IrCo₃Ni [Imm2] by PET-OMat-S (machine-learned potential) -> conventional cell volume (10 atoms) 116.4 Å³
Ta₂Nb₃Ag [Cmmm] by PBEsol -> cell volume V (12 atoms) 209.0 Å³
FePtNi₂ [P-6m2] by PBE -> cell volume 50.44 Å³, number of formula units Z 1
Rh9Ir2Pd [P4/mmm] by r2SCAN -> volume of the conventional unit cell (12 atoms) 166.6 Å³
InGa₃Al₂N₆ [C222] by LDA -> cell volume 275.2 Å³, number of atoms in the cell 24
PtCoGeSi [Pm] by PBEsol -> volume of the conventional unit cell (8 atoms) 109.7 Å³, volume per atom 13.72 Å³
Pd₂ZrGa [Pmmn] by r2SCAN -> conventional cell volume (8 atoms) 130.5 Å³
NbP [P6₃/mmc] by PBE -> volume of the unit cell (Z = 2) 77.64 Å³
HfZr2S6 [P-31m] by rev-vdW-DF2 -> volume of the conventional unit cell 200.2 Å³, number of atoms in the cell 9, volume per atom 22.24 Å³
K₂Pt₃Ga [R-3m] by rev-vdW-DF2 -> unit cell volume (hexagonal axes, Z = 3) 353.2 Å³
NiGa [P6/mmm] by r2SCAN -> conventional cell volume 83.22 Å³, number of formula units Z 3, volume per atom 13.87 Å³
PdAuAgIn [R-3m] by PBE -> volume of the unit cell (hexagonal axes) 432.1 Å³, number of atoms in the cell 24, volume per atom 18.01 Å³
AuAlSeS [Pma2] by optB88-vdW -> cell volume V 197.3 Å³, number of atoms in the cell 8, volume per atom 24.66 Å³
Hf₂ZrGe₂ [P4/mbm] by r2SCAN -> cell volume V (Z = 2) 189.9 Å³
FeCl₂F [C2] by r2SCAN+U -> conventional cell volume 298.2 Å³, number of atoms in the cell 16
Mg₂SnSiAs₄ [I-4] by SevenNet-l3i5 (machine-learned potential) -> unit cell volume 422.6 Å³, number of formula units Z 2, volume per atom 26.41 Å³
CsLiMoSe4 [F-43m] by RPBE -> unit-cell volume 1441 Å³, number of formula units Z 4
NbMo₂S₃Se₃ [P3m1] by r2SCAN+D3(BJ) -> cell volume (9 atoms) 175.6 Å³
Gd4Ga2O9 [P21/c] by r2SCAN -> conventional cell volume (Z = 4) 868.8 Å³
CdCr₈Ge₃S₁₆ [P-4m2] by r2SCAN -> cell volume V (Z = 1) 546.0 Å³
Pb₃As₂ [R-3m] by optB86b-vdW -> unit cell volume (hexagonal axes, Z = 3) 435.6 Å³
BiSb₂Te₄ [R-3m] by LDA -> volume of the unit cell (hexagonal axes) 656.5 Å³, number of formula units Z 3
ZrMoS₂Te₂ [P3m1] by rev-vdW-DF2 -> unit-cell volume 145.6 Å³, number of formula units Z 1, volume per atom 24.27 Å³
Rb₂SbBr₆ [Fm-3m] by MACE-MPA-0 (machine-learned potential) -> volume of the conventional unit cell 1356 Å³, number of formula units Z 4